| Formula | Space group | Theory | Result |
|---|---|---|---|
| CaFe3Ti4O12 | Im-3 | r²SCAN+U | volume of the unit cell (Z = 2) 418.4 Å³ |
| YIn23Al8P32 | P-42m | r²SCANh | volume of the unit cell 1556 Å³; number of atoms in the cell 64 |
| In6Se5S | Cm | SevenNet-l3i5+D3(BJ) (machine-learned potential) | volume of the unit cell 701.7 Å³; number of formula units Z 2 |
| Hg6ZnS7 | I-4m2 | PET-MAD-S 1.6 (machine-learned potential) | volume of the unit cell (28 atoms) 702.2 Å³ |
| In2GaAlS6 | Cm | LDA | volume of the unit cell 404.1 Å³; number of formula units Z 2 |
| K2NaAlH6 | Fm-3m | PBEsol+D3(BJ) | volume of the unit cell 484.6 Å³; number of atoms in the cell 40 |
| ordered LiMg0.25Zn0.25Cd0.5As | I-42m | HSE | volume of the unit cell (24 atoms) 468.7 Å³ |
| ordered K0.5Na0.5SbO3 | R3 | GGA-PBE | volume of the unit cell (hexagonal axes) 457.0 Å³; number of atoms in the cell 30 |
| CuAu-ordered Ga2SbAs | - | GGA-PBE | volume of the unit cell 107.7 Å³; number of formula units Z 1; volume per atom 26.93 Å³ |
| Pd2In3Bi | Fmm2 | BEEF-vdW | volume of the unit cell 545.3 Å³; number of formula units Z 4; volume per atom 22.72 Å³ |
| CaPtO2 | C2/m | r²SCAN | volume of the unit cell 106.5 Å³; number of atoms in the cell 8 |
| Ba2Sc2Si2O | I4/mmm | r²SCAN+rVV10 | volume of the unit cell (14 atoms) 339.8 Å³ |
| delta-WC | - | AM05 | volume of the unit cell 20.60 Å³; number of formula units Z 1 |
| AlB2P3 | P3m1 | r²SCAN+rVV10 | volume of the unit cell (Z = 1) 86.27 Å³; volume per atom 14.38 Å³ |
| Al6C3N2 | R-3m | GAM | volume of the unit cell (hexagonal axes, 33 atoms) 370.3 Å³ |
| Sr3MgBr8 | C222 | r²SCAN+rVV10 | volume of the unit cell (Z = 2) 889.7 Å³; volume per atom 37.07 Å³ |
| rock-salt ScAs | Fm-3m | GGA-PBEsol | volume of the unit cell (8 atoms) 158.3 Å³; volume per atom 19.79 Å³ |
| Ir7RhNi2 | P3m1 | HSE | volume of the unit cell (Z = 1) 133.7 Å³; volume per atom 13.37 Å³ |
| Cd4ZnSeTe4 | I-4m2 | GGA-PBEsol | volume of the unit cell 632.1 Å³; number of formula units Z 2; volume per atom 31.61 Å³ |
| LiGaCr4S8 | F-43m | r²SCAN | volume of the unit cell (56 atoms) 1007 Å³ |
| Cd3Se2Te | I4/mmm | GGA-PBEsol | volume of the unit cell (12 atoms) 288.1 Å³ |
| Al8C5S2 | P-3m1 | rev-vdW-DF2 | volume of the unit cell 204.3 Å³; number of formula units Z 1; volume per atom 13.62 Å³ |
| Zr3Si3N8 | R3 | PET-OMat-S+D3(BJ) (machine-learned potential) | volume of the unit cell (hexagonal axes) 491.9 Å³; number of atoms in the cell 42 |
| OF2 | Aea2 | HSEsol | volume of the unit cell (Z = 4) 243.5 Å³; volume per atom 20.29 Å³ |